Computed values

Calculations on Co2Cu3Au3 (P2/m) with PBEsol yield a volume of the unit cell (Z = 1) of 108.2 Å³ and a volume per atom of 13.52 Å³.

With revTPSS, we obtain for ZnMn2O4 (I41/amd) a volume of the unit cell (Z = 4) of 303.2 Å³.

Calculations on Ge4C (R3m) with MACE-MPA-0 (machine-learned potential) yield a volume of the unit cell (hexagonal axes) of 548.6 Å³ and a number of formula units Z of 6.

With HSE06, we obtain for HgSO4 (Pmn21) a volume of the unit cell (12 atoms) of 158.0 Å³.

Calculations on Ta5V3N6 (C2/m) with PBEsol yield a volume of the unit cell (Z = 2) of 301.3 Å³ and a volume per atom of 10.76 Å³.

Calculations on PtIrRuTi (Pmmm) with BEEF-vdW yield a volume of the unit cell of 59.00 Å³ and a number of atoms in the cell of 4.

With PBE, we obtain for NiCoRu2Si8 (P4mm) a volume of the unit cell (Z = 1) of 169.1 Å³.

Calculations on IrGe (P213) with r²SCAN-L yield a volume of the unit cell of 119.1 Å³ and a number of atoms in the cell of 8.

With PBE, we obtain for BaSrTiPbO6 (Pmm2) a volume of the unit cell of 146.9 Å³, a number of atoms in the cell of 10 and a volume per atom of 14.69 Å³.

Calculations on ZrCu2As2 (P-3m1) with PET-OMAD-S (machine-learned potential) yield a volume of the unit cell (Z = 1) of 83.53 Å³.

With GFN1-xTB (tight binding), we obtain for B4NPAs2 (R3m) a volume of the unit cell (hexagonal axes, 24 atoms) of 266.4 Å³.

Calculations on Pt2AuZn (P4/mmm) with r2SCAN yield a volume of the unit cell of 61.04 Å³ and a number of atoms in the cell of 4.

Calculations on CsPbBiI6 (P312) with r2SCAN yield a volume of the unit cell of 489.8 Å³ and a number of formula units Z of 1.

With PBE, we obtain for NiPd2IrGe4 (Pm) a volume of the unit cell (Z = 1) of 127.3 Å³.

Calculations on Na3ScAl2F12 (C2) with r2SCAN yield a volume of the unit cell (36 atoms) of 506.9 Å³.

With r²SCAN+D4, we obtain for NiTi austenite a volume of the unit cell (2 atoms) of 26.52 Å³.